Formula; Symmetry; System; Method; Remark; Sommerfeld coefficient γ [mJ/(mol K²)]; measured
Ni2CuAuS8; C2/m; -; PBEsol+DMFT; -; 15.60; -
V7Ru; I4/mmm; -3% uniaxial strain along [001]; PBEsol+DMFT; -; 22.624; -
NbPd2; Immm; -; PBEsol+DMFT; -; 4.461; -
Mn9CoPt2; P-3m1; -; PBEsol+DMFT; not the ground state; 108.35; -
TiPt2Al5; I4/mmm; -1.2% uniaxial strain along [100]; PBEsol+DMFT; -; 6.984; -
Ti2TaBi; P4/mmm; -; PBEsol+DMFT; -; 8.468; -
HfMn4As2; P4_2/mnm; -; PBEsol+DMFT; -; 36.176; -
Re3Pd5; P2/m; on the lattice of Mn3Pd5; PBEsol+DMFT; -; 24.832; -
Pd3Te2; Cmcm; -; PBEsol+DMFT; -; 8.380; -
Sc4PdCo3; R-3m; -; PBEsol+DMFT; -; 18.424; -
NiAs-type TiS; -; -3.6% uniaxial strain along [1-100]; PBEsol+DMFT; -; 2.638; -
Fe3Si; P6_3/mmc; -; PBEsol+DMFT; -; 68.80; -
NiFe2Se4 (001) surface; C2/m; 10.4 Å film; PBEsol+DMFT; -; 45.955; -
Y2RhAgAl4; Amm2; -; PBEsol+DMFT; -; 8.736; -
Mo2C; I4/mcm; -; PBEsol+DMFT; -; 5.160; Mo2C (alpha-Mo2C, orthorhombic, Pbcn): Sommerfeld coefficient 6.81 mJ/(mol K²) (polycrystal, nominal composition Mo0.65C0.35, calorimetry)
ordered Ta0.25Nb0.75Au2; Immm; -; PBEsol+DMFT; -; 2.481; -